According to r2SCAN+rVV10, C6H12Cl4N2O2Sn (space group P-1) has a conduction-band effective mass at 3° from [101] of 2.6 m0, a conduction-band effective mass at 22° from [11−1] of 4.1 m0 and a conduction-band effective mass at 17° from [1−10] of 5.7 m0. According to r2SCAN, Au1 Na1 O8 S2 (space group P21/c) has an a-axis electron effective mass of 7.9 m0. At the r2SCAN+U level, the magnesium cobalt vanadium oxide MgCo2V2O8 (space group Pm) shows a me* (6° from [001]) of 2.6 m0, a conduction-band effective mass 6° off the bc-plane normal of 4.9 m0 and a me* along b of 6.0 m0. At the r2SCAN+U level, barium hexafluoronickelate(IV) (BaNiF6) (space group R-3m) shows an ab-plane effective electron mass of 2.6 m0 and a me* along c of 14 m0.